First-principles data

r2SCAN shifted to the HSE06 gap gives monoclinic Zn2Ge2As3P (space group C2) a theoretical onset–gap separation (E_onset − E_gap) of 0.11 eV, an E_onset (direct absorption, α = 10/μm) of 2.28 eV, a linear absorption coefficient (direct transitions, 589 nm) of 5.7 per μm and an ideal solar cell efficiency η (thickness L = 0.5 μm, direct absorption) of 29.3 %. r2SCAN predicts that orthorhombic KScVO4F (space group Pna2_1) (temperature: 1000, phases: crystal) has a V_cryst (AIMD, 1000 K) of 16.78 Å^3/atom. r2SCAN+rVV10 predicts that rhombohedral Ba2IrSi (space group R3m) has a small-sphere absorption in water over the 400–700 nm range of 27 μm²/μm³ and a small-sphere absorption in water over the 700–1350 nm range of 8.8 μm²/μm³. PET-OMAD-S (machine-learned potential) predicts that tetragonal La2Zn2PSbO2 (space group P4mm) (uniaxial [100] strain of +1.5%) has a frequency of the lowest Γ-point optical mode (negative values denote imaginary frequencies) of 46.73 cm^-1. rVV10 gives an atomically thin sheet of monoclinic PdN2O6 (space group P2_1/c) (2 monolayers) a cleaving energy of 0.4 J/m². r2SCAN predicts that monoclinic Pt3Cu2Zn4 (space group C2/m) has a G of 47.3 GPa, a modulus of elasticity of 130 GPa, a Poisson's ratio ν of 0.37, a crystallographic density Dx of 13.1 g/cc, a bulk modulus of elasticity of 171 GPa and an elastic anisotropy index Aᵁ of 1.3. r2SCAN+U+rVV10 gives trigonal Tl3Mn2SnBr9 (space group P-3m1) a formation enthalpy of -1.0 eV/atom. PET-OMat-S (machine-learned potential) predicts that rhombohedral MgTa2Pt4Zn (space group R-3m) (remark: without LO-TO splitting) has a highest optical phonon frequency at Γ of 312 cm^-1. HSE06 gives the oxygen vacancy in tetragonal SrTiO3 (space group P4mm) (1b site (0.5, 0.5, 0.02)) (remark: further charges may be stable; By its imaginary polar vibration the perfect crystal would distort at 0 K, and these numbers are for the undistorted form) an ε(+1/+2) − Ev of 3.36 eV, an Ec − ε(+1/+2) of 0.00 eV, an ε(0/+1) − Ev of 3.36 eV and a donor ionization energy (0/+1) of 0.00 eV. r2SCAN with HSE06 band edges gives N on S's site in GaPSeS3 (space group P1) (site 1a at 0.36 0.86 0.26) (remark: further charges may be stable) an acceptor ionization energy (−1/0) of 0.92 eV and an Ec − ε(−1/0) of 2.22 eV. r2SCAN predicts that trigonal YMgPt2Si2 (space group P-3m1) has an incompressibility of 134 GPa. r2SCAN predicts that monoclinic Sr4Ca8Mg (space group C2/m) has an incompressibility of 16 GPa. r2SCAN+rVV10 gives monoclinic TiSnS2Se2 (space group C2/m) a DOS within ~0.2 eV of EF of 0.183 states/eV per atom. r2SCAN+rVV10 with HSE06 band edges gives vanadium at the magnesium position in tetragonal ordered Mg0.2Cd0.8Se (space group I-4) (at the allowed chemical potentials that minimize its formation energy) a formation energy at the VBM for charge state +3 of -0.35 eV, a formation energy at the VBM for charge state +2 of -0.53 eV, a formation energy at the VBM for charge state +1 of -0.48 eV, a formation energy at the VBM for charge state 0 of 1.16 eV and a formation energy at the VBM for charge state -1 of 4.04 eV. r2SCAN predicts that a (110)-oriented surface of monoclinic V5Se2S6 (space group C2/m) has a specific surface energy of 0.4 J/m². r2SCAN predicts that tetragonal Ba4ZrTi3O12 (space group I4mm) has an E_hull of 7 meV/atom, an energy of cohesion of 6.55 eV/atom and a crystallographic density Dx of 6.06 g/cc. Slack's formula on r2SCAN's elastic constants predicts that Cd4MnTe5 (space group I-4) has a Slack-model lattice thermal conductivity κL at 300 K of 0.8 W/m-K. r2SCAN gives orthorhombic CoGa3 (space group Pnma) a Co-site Vzz of -1.17 ×10²¹ V/m², an EFG asymmetry (Co) of 0.99, a magnitude of the Co quadrupole coupling constant of 11.9 MHz and a highest nuclear quadrupole resonance frequency of cobalt of 2.27 MHz. r2SCAN predicts that a (320)-oriented surface of orthorhombic Ti2P (space group Pnnm) has an E_vac − EF of 3.7 eV. r2SCAN gives rhombohedral Y2NiZn16 (space group R3m) a partial DOS of Y 4d states at EF per eV and Y atom of 1.02, a partial DOS of Ni 3d states at EF per eV and Ni atom of 0.68 and a partial DOS of Zn 3d states at EF per eV and Zn atom of 0.009. r2SCAN+rVV10 predicts that a K2MgH4(001) (I4/mmm)/SnF4(001) (I4/mmm) junction has a work of separation per unit area of 0.41 J/m², a d_min (film–substrate) of 2.86 Å and an interfacial dipole shift of -3.56 eV. As measured, Y2S3 (P21/m) has a cohesive energy of 5.91 eV per atom (heats of formation). As measured, Y2S3 (δ, P21/m) has a density of 3.87 g/cm³. r2SCAN+rVV10 predicts that cubic Y2S3 (space group Ia-3) has an E_hull of 13 meV/atom, an energy of cohesion of 6.00 eV/atom and a crystallographic density Dx of 3.59 g/cc. r2SCAN gives KBaSiO3(OH) (space group P21) a VB1–VB2 splitting of 0.00 eV. r2SCAN gives orthorhombic La3IO8 (space group Cmcm) a formation enthalpy of -2.6 eV/atom.